With DFT (LDA), we obtain for InP2N3 [P6/mmm, #191] a cell volume V of 75.86 Å³ and a number of atoms in the cell of 6.
Calculations on YAgSe2 [P212121, #19] with DFT-HSE06 yield a cell volume V of 400.8 Å³ and a number of atoms in the cell of 16.
With GFN1-xTB (tight binding), we obtain for HfSi5N8 [Pm, #6] a cell volume V of 168.4 Å³, a number of formula units Z of 1 and a volume per atom of 12.03 Å³.
Calculations on Ta4VCN4 [P3m1, #156] with MACE-MPA-0 (machine-learned potential) yield a cell volume V (Z = 1) of 106.2 Å³.